First-principles data

Formula & Method & Shortest interatomic distance across the interface [angstrom] & Interface dipole [eV] \\
\hline
P4$_{2}$/mnm RuO$_{2}$(110)/Fm$\bar{3}$m Rb$_{2}$PbCl$_{6}$(100) junction & r²SCAN+rVV10 & 2.37 & 0.71 \\
Fm$\bar{3}$m Au(111)/Fm$\bar{3}$m PbSe(111) junction & r²SCAN+rVV10 & 2.86 & 1.07 \\
I4/mmm SrGa4(101) on Pnma LaInO3(001) & r²SCAN+rVV10 & 1.90 & -1.05 \\
P4/mmm CoPt(100)/R$\bar{3}$m Bi$_{2}$Se$_{3}$(0001) junction & r²SCAN+rVV10 & 2.42 & -1.07 \\
R$\bar{3}$m PtCoO$_{2}$(0001)/I4/mmm Ca$_{4}$As$_{2}$O(001) junction & r²SCAN+rVV10 & 2.46 & 3.06 \\
Fm$\bar{3}$m Al(100)/Pnma Sb$_{2}$Se$_{3}$(100) junction & r²SCAN+rVV10 & 2.35 & -0.862 \\
Im$\bar{3}$m V(100)/P6$_{3}$mc AlN(10$\bar{1}$0) junction & r²SCAN+rVV10 & 2.04 & 0.824 \\
Im$\bar{3}$m Ta(110)/R$\bar{3}$m KNdS$_{2}$(10$\bar{1}$4) junction & r²SCAN+rVV10 & 2.51 & 2.15 \\
Pm-3m HfRu(100) on P-421m BaS3(001) & r²SCAN+rVV10 & 2.55 & 0.0204 \\
P$\bar{6}$2m Pd$_{2}$Si(11$\bar{2}$1)/I$\bar{4}$2d CuInTe$_{2}$(110) junction & r²SCAN+rVV10 & 2.39 & 0.488 \\
I4/mmm ZrAl$_{3}$(101)/R$\bar{3}$m RbErS$_{2}$(10$\bar{1}$4) junction & r²SCAN+rVV10 & 2.43 & 1.48 \\
Fm$\bar{3}$m Au(111)/P2/c ScNbO$_{4}$(010) junction & r²SCAN+rVV10 & 2.51 & 0.571 \\